r2SCAN+U predicts that quadruple perovskite PrCu₃Fe₄O₁₂ (remark: 4f levels left out) has an E above hull of 0.0 meV atom⁻¹, a calculated density of 6.09 g/cm^3 and a net magnetisation without the 4f contribution of 0.00 μB per formula unit.

DFT-r2SCAN gives LiNd4AuO8 (space group Cmmm) (remark: 4f levels left out) an E above hull of 0.0 meV atom⁻¹, a calculated density of 7.69 g/cm^3 and a spin-orbit-corrected formation energy per atom of -2.913 eV atom⁻¹.

r2SCAN+rVV10 gives hydrogen bromide phase III (space group Cmc2₁) an E above hull of 0.0 meV atom⁻¹, a cohesive energy per atom of 2.17 eV atom⁻¹ and a calculated density of 3.13 g/cm^3. As measured, HBr (cubic, Fm-3m) has a density of 2.78 g/cm³ (100 K).

r2SCAN+rVV10 gives KLiB₂Br₈ (space group R3̄) an E above hull of 17 meV atom⁻¹, a cohesive energy per atom of 3.24 eV atom⁻¹ and a calculated density of 3.77 g/cm^3.